Computed values

Q: What does DFT (r2SCAN) give for gallium orthovanadate (space group Cmcm) (at 600 kelvin)?
A: The median MFP of heat-carrying phonons is 21 nm, the median v_g of heat-carrying phonons is 3.5 km/s and the median τ_ph (heat carriers) is 5.4 ps.

Task: estimate the DFT (r2SCAN) result for IrO2F (space group Cc) (at 300 kelvin).
Answer: median MFP of heat-carrying phonons 61 nm, median v_g of heat-carrying phonons 3.3 km/s and median τ_ph (heat carriers) 17 ps

Q: What does r²SCAN+rVV10 give for magnesium hexafluoroantimonate (space group P-1) (at 300 kelvin)?
A: The median MFP of heat-carrying phonons is 10 nm, the median v_g of heat-carrying phonons is 2.0 km/s and the median τ_ph (heat carriers) is 5.0 ps.

Q: What does DFT (r2SCAN) give for BaInAlF6 (space group P3m1) (at 300 K)?
A: The median MFP of heat-carrying phonons is 1.4 nm, the median v_g of heat-carrying phonons is 1.6 km/s and the median τ_ph (heat carriers) is 1.1 ps.